Computed values

| crystal | space group | case | functional | remark | base-10 logarithm of the sodium tracer diffusivity D* (or its upper bound) at 600 K and 2% vacancies on the Na sublattice, by MD using a DFT-corrected machine-learning potential [cm²/s] |
|---|---|---|---|---|---|
| sodium zinc oxide (Na2ZnO2) | Ibam, No. 72 | element: Na, temperature: 600, vacancies: 2 | PET-MAD corrected by r2SCAN, by classical dynamics | perhaps an upper limit | -5.97 |